DFT results

With derived from AMSET without the carriers' screening of phonons (r²SCAN's bands fitted to HSE06's, with spin-orbit coupling), and from the phonons' Boltzmann equation (r²SCAN), we obtain for Ag2Al2TeS3 (C2) a dimensionless figure of merit at 900 K, optimised over electron concentration, with the phonon thermal conductivity scaled from 300 K of 0.956.
With derived from AMSET without the carriers' screening of phonons (r²SCAN's bands fitted to HSE06's, with spin-orbit coupling), and from the phonons' Boltzmann equation (r²SCAN+rVV10), we obtain for RbMg4P3 (R-3m) a dimensionless figure of merit at 900 K, optimised over electron concentration, with the phonon thermal conductivity scaled from 300 K of 0.72.
Calculations on Y2TeS2 (Immm, no. 71) with derived from AMSET without the carriers' screening of phonons (r²SCAN's bands fitted to HSE06's, with spin-orbit coupling), and from the phonons' Boltzmann equation (r²SCAN+rVV10) yield a dimensionless figure of merit at 900 K, optimised over electron concentration, with the phonon thermal conductivity scaled from 300 K of 0.59.